DFT results

With r2SCAN, we obtain for Zn4NbZr5 (space group P4/mmm) a niobium electric field gradient (V_zz) of 6.63 ×10²¹ V/m², a η_Q(Nb) of 0.00, an absolute value of the nuclear quadrupole coupling constant of niobium of 51.3 MHz and a highest ν_NQR(Nb) of 8.55 MHz.